| Crystal | Symmetry | Functional | Result |
|---|---|---|---|
| In4Ba4AsP3 | Pm | PET-OMAD-S (machine-learned potential) | cell volume V 357.9 Å³; number of formula units Z 1 |
| Ag3PO4 | C2/c | MACE-MPA-0 (machine-learned potential) | cell volume V (32 atoms) 467.2 Å³; volume per atom 14.60 Å³ |
| cubic vacancy-ordered double perovskite SnRb2I6 | - | PET-OMAD-S (machine-learned potential) | cell volume V (Z = 4) 1500 Å³ |
| In | R-3m | PET-OMat-S (machine-learned potential) | cell volume V (hexagonal axes) 249.1 Å³; number of atoms in the cell 9 |